Compound & Space group & Method & Relative weight of four-phonon processes in the scattering of heat-conducting phonons at 300 K (r2SCAN+U Boltzmann transport) [%] \\
\hline
Cd$_2$Ni$_3$O$_8$ & No. 12 & r2SCAN+U & 3.8 \\